Computed values

compound  space group  system  method  result
LaIr3  R-3m  (0001) surface, ending in Ir over La and, on the other side, ending in La over 3 Ir  DFT-r2SCAN  mean surface energy 1.73 J/m²; mean tensile surface stress averaged over directions 3.6 N/m
palladium tin phosphide (Pd<sub>5</sub>SnP)  P4/mmm, tetragonal  (100) facet, outermost layer Pd<sub>3</sub>P, subsurface Pd<sub>2</sub>Sn and, on the other side, outermost layer Pd<sub>2</sub>Sn, subsurface Pd<sub>3</sub>P  DFT-r2SCAN  mean surface energy 1.29 J/m²; mean tensile surface stress averaged over directions 1.8 N/m
Co<sub>5</sub>Ir intermetallic  C2/m, monoclinic  (001) facet, outermost layer Co, subsurface Co and Co and, on the other side, outermost layer Ir, subsurface Co  DFT-r2SCAN  mean surface energy 2.79 J/m²; mean tensile surface stress averaged over directions 3.4 N/m
ordered AgGaTe<sub>1.5</sub>Se<sub>0.5</sub>  C2, monoclinic  (11-1) facet, outermost layer Te, subsurface AgGa and, on the other side, outermost layer AgTe, subsurface GaTe  r²SCAN+rVV10  mean surface energy 0.41 J/m²; mean tensile surface stress averaged over directions 0.7 N/m
Fe4Ga  I4/m  (101) surface, ending in half a plane of Fe over Fe, Fe and Ga and, on the other side, ending in half a plane of Fe over Fe and Ga  DFT-r2SCAN  mean surface energy 2.30 J/m²; mean tensile surface stress averaged over directions 0.7 N/m
La<sub>3</sub>PdAg<sub>2</sub>In<sub>3</sub> intermetallic  P-62m, hexagonal  (11-20) facet, outermost layer 2 In, subsurface PdAg<sub>2</sub> and, on the other side, outermost layer In, subsurface 2 La  DFT-r2SCAN  mean surface energy 0.99 J/m²; mean tensile surface stress averaged over directions 0.6 N/m
calcium iridium boride (Ca<sub>2</sub>Ir<sub>5</sub>B<sub>4</sub>)  Fmmm, orthorhombic  (010) facet, outermost layer 2 B, subsurface 4 Ir and, on the other side, outermost layer Ca<sub>2</sub>Ir, subsurface 2 B  DFT-r2SCAN  mean surface energy 1.85 J/m²; mean tensile surface stress averaged over directions 0.3 N/m
ScMn2BC  Cmcm  (001) surface, ending in ScB over Mn and, on the other side, ending in Mn over C  DFT-r2SCAN  mean surface energy 2.80 J/m²; mean tensile surface stress averaged over directions -0.2 N/m
TiFe<sub>6</sub>Al<sub>6</sub> intermetallic  Immm, orthorhombic  (011) facet, outermost layer 2 Fe, subsurface 2 Al and, on the other side, outermost layer 2 Al, subsurface Fe  DFT-r2SCAN  mean surface energy 2.19 J/m²; mean tensile surface stress averaged over directions 1.6 N/m
MnCu<sub>4</sub>In intermetallic  P6<sub>3</sub>mc, hexagonal  (10-11) facet, outermost layer a half-occupied layer of Cu, subsurface 2 Cu and In and, on the other side, outermost layer a half-occupied layer of Cu, subsurface 2 Cu and Mn  DFT-r2SCAN  mean surface energy 1.56 J/m²; mean tensile surface stress averaged over directions 1.3 N/m
FeCo<sub>3</sub>Ga<sub>2</sub> intermetallic  P-3m1, trigonal  (0001) facet, outermost layer Ga, subsurface Co and Ga and, on the other side, outermost layer Co, subsurface Ga  DFT-r2SCAN  mean surface energy 1.94 J/m²; mean tensile surface stress averaged over directions 1.0 N/m
uranium technetium germanide (U<sub>4</sub>Tc<sub>7</sub>Ge<sub>6</sub>)  Im-3m, cubic  (100) facet, outermost layer U<sub>4</sub>Tc<sub>2</sub>, subsurface Ge and, on the other side, outermost layer Ge, subsurface Tc<sub>5</sub>Ge<sub>4</sub>  DFT-r2SCAN  mean surface energy 2.16 J/m²; mean tensile surface stress averaged over directions 2.4 N/m
AgBi<sub>2</sub>SbS<sub>6</sub>  R3, rhombohedral  (10-11) facet, outermost layer S, subsurface Bi and, on the other side, outermost layer Sb, subsurface S  r²SCAN+rVV10  mean surface energy 0.43 J/m²; mean tensile surface stress averaged over directions 0.2 N/m
PrTi2Al20  Fd-3m  (100) surface, ending in half a plane of Al over Al and, on the other side, ending in half a plane of Al over 2 Al  DFT-r2SCAN  mean surface energy 1.29 J/m²; mean tensile surface stress averaged over directions 1.4 N/m
lanthanum ruthenium palladium germanide (La<sub>2</sub>RuPd<sub>3</sub>Ge<sub>4</sub>)  P-4m2, tetragonal  (100) facet, outermost layer LaRuPdGe<sub>2</sub>, subsurface LaPd<sub>2</sub>Ge<sub>2</sub> and, on the other side, outermost layer LaPd<sub>2</sub>Ge<sub>2</sub>, subsurface LaRuPdGe<sub>2</sub>  DFT-r2SCAN  mean surface energy 1.25 J/m²; mean tensile surface stress averaged over directions 2.2 N/m
MgNi2Sb  Fm-3m  (111) surface, ending in Mg over Ni and, on the other side, ending in Ni over Sb  DFT-r2SCAN  mean surface energy 1.11 J/m²; mean tensile surface stress averaged over directions 2.2 N/m
calcium nickel germanide (CaNi<sub>5</sub>Ge<sub>3</sub>)  P4/mbm, tetragonal  (001) facet, outermost layer Ca, subsurface Ge and, on the other side, outermost layer Ge, subsurface 2 Ni  DFT-r2SCAN  mean surface energy 1.20 J/m²; mean tensile surface stress averaged over directions 0.1 N/m
Co<sub>2</sub>ZnGa intermetallic  I4/mmm, tetragonal  (001) facet, outermost layer 2 Co, subsurface ZnGa and, on the other side, outermost layer ZnGa, subsurface 2 Co  DFT-r2SCAN  mean surface energy 1.92 J/m²; mean tensile surface stress averaged over directions 2.3 N/m
neodymium nickel oxide (Nd<sub>4</sub>Ni<sub>3</sub>O<sub>8</sub>)  I4/mmm, tetragonal  (105) facet, outermost layer O, subsurface NiO and Nd and, on the other side, outermost layer O, subsurface Nd  r²SCAN+U  mean surface energy 1.19 J/m²; filled surface states above valence top 0.57 eV; mean tensile surface stress averaged over directions 1.9 N/m
Ti2Co  Fd-3m  (100) surface, ending in Ti over 2 Co and, on the other side, ending in 4 Ti over Ti  DFT-r2SCAN  mean surface energy 2.26 J/m²; mean tensile surface stress averaged over directions 2.0 N/m
Y3Mg3PdGa2  P-62m  (10-10) surface, ending in Ga over Y and, on the other side, ending in Mg over YMgPd  DFT-r2SCAN  mean surface energy 1.28 J/m²; mean tensile surface stress averaged over directions 0.8 N/m
Ni3AuSi6  R-3m  (10-11) surface, ending in Ni over Si, Si, Ni and Si and, on the other side, ending in Si over Au  DFT-r2SCAN  mean surface energy 1.61 J/m²; mean tensile surface stress averaged over directions 0.6 N/m
barium zinc oxide (BaZn<sub>2</sub>O<sub>3</sub>)  Immm, orthorhombic  (001) facet, outermost layer Zn, subsurface O and, on the other side, outermost layer BaO, subsurface Zn  DFT-r2SCAN  mean surface energy 0.98 J/m²; empty surface states below conduction bottom 0.30 eV; mean tensile surface stress averaged over directions 1.8 N/m
Ti2Cu3  I4/mmm  (103) surface, ending in Cu over Ti, Cu and Cu and, on the other side, ending in Ti over Cu and Cu  DFT-r2SCAN  mean surface energy 2.13 J/m²; mean tensile surface stress averaged over directions 1.4 N/m